We ran DFT-r2SCAN on the (001) surface of AsPO5 (space group P212121, No. 19) (terminated by 2 O, with As beneath, from the bulk band edges) and found that its valence band maximum below the vacuum level is 10.24 eV.

We ran r2SCAN+U on the (100) surface of Sr2CrTaO6 (space group Fm-3m) (ending in Sr2O2 over CrTaO4, from the bulk band edges) and found that its valence band maximum below the vacuum level is 3.37 eV.

We ran DFT-r2SCAN on the (100) surface of ordered Cd0.2Zn0.8Se (space group I-4m2, No. 119) (CdZn4Se5-terminated, with CdZn4Se5 beneath, from the bulk band edges) and found that its valence band maximum below the vacuum level is 5.91 eV.

When the (100) surface of NbOI2 (space group C2) (ending in I over I and Nb2O2, from the bulk band edges) is calculated with DFT-HSE06, the valence band maximum below the vacuum level is 5.85 eV.

We ran DFT-HSE06 on the (20-1) surface of Fe2InO4 (iron indium oxide) (space group P2/c, No. 13) (O-terminated, with Fe, O, O, In, O, Fe and O beneath, from the bulk band edges) and found that its valence band maximum below the vacuum level is 4.67 eV.

We ran DFT-HSE06 on the (001) surface of cotunnite-type PbBr2 (space group Pnma) (ending in Br over Pb, from the bulk band edges) and found that its valence band maximum below the vacuum level is 7.00 eV.

When a (0001)-cut slab of AcAt3 (about 12 Å thick, with Br for the outermost At) is calculated with sX-LDA, the valence band maximum below the vacuum level is 5.88 eV.

When the (11-23) surface of huntite-type terbium iron borate (terminated by O (out of BO), with a half-occupied layer of B, Tb, O (out of 3 O), O, O, a half-occupied layer of Fe, BO, 2 O, a half-occupied layer of O and Fe beneath, from the bulk band edges) is calculated with r2SCAN+U (remark: 4f levels left out), the valence band maximum below the vacuum level is 7.08 eV.

We ran DFT-r2SCAN on the (010) surface of Bi2AsS2 (space group C2/m, No. 12) (6.1 Å film) and found that its valence band maximum below the vacuum level is 5.17 eV.

When the (10-14) surface of O3-NaScO2 (space group R-3m) is calculated with r2SCAN+rVV10, the valence band maximum below the vacuum level is 5.03 eV.

When the (101) surface of C5H10N7NaO2 (space group P-1, No. 2) (terminated by H (out of NaH), with O (out of H2O), 2 H (out of H2O), N, CN, Na (out of NaH) and N beneath, from the bulk band edges) is calculated with DFT-HSE06, the valence band maximum below the vacuum level is 7.02 eV.

When the (11-20) surface of Cs2NaCrF6 (space group R-3m) (ending in 2 F over Cs2NaCrF2, from the bulk band edges) is calculated with DFT-HSE06, the valence band maximum below the vacuum level is 7.57 eV.

We ran DFT-r2SCAN on the (010) surface of Rb2TiBr4I2 (space group C2/m, No. 12) (3.7 Å film) and found that its valence band maximum below the vacuum level is 6.32 eV.

We ran DFT-r2SCAN on the (10-10) surface of wurtzite boron arsenide (BAs-terminated, with BAs beneath, from the bulk band edges) and found that its valence band maximum below the vacuum level is 4.65 eV.

We ran r2SCAN+rVV10 on the (010) surface of HgZn3Se4 (space group Pmn21) (ending in Zn2Se2 over Se, from the bulk band edges) and found that its valence band maximum below the vacuum level is 5.86 eV.

We ran DFT-HSE06 on the (011) surface of lithium rhodanide (space group Pnma, No. 62) (S-terminated, with Li beneath, from the bulk band edges) and found that its valence band maximum below the vacuum level is 6.48 eV.

We ran SCAN+rVV10 on a (100)-cut slab of ordered Hg0.5Zn0.5Se (about 11 Å thick ({10-10} on the underlying hexagonal axes), with Te for the outermost Se) and found that its valence band maximum below the vacuum level is 4.97 eV.

We ran DFT-r2SCAN on the (010) surface of barium tetraborate (space group Pmn21, No. 31) and found that its valence band maximum below the vacuum level is 6.11 eV.

We ran r2SCAN+rVV10 on the (001) surface of CaFe2O4-type BaDy2S4 (S-terminated, with BaS beneath, from the bulk band edges) (remark: 4f levels left out) and found that its valence band maximum below the vacuum level is 5.82 eV.

We ran r2SCAN+U on the (001) surface of yttrium chromate(V) (space group I41/a, No. 88) (terminated by 2 O, with YCr beneath, from the bulk band edges) and found that its valence band maximum below the vacuum level is 6.00 eV.

When the (110) surface of Ba2CaSeO6 (space group Fm-3m) (ending in 2 O over Ba2CaSeO2, from the bulk band edges) is calculated with DFT-HSE06, the valence band maximum below the vacuum level is 6.69 eV.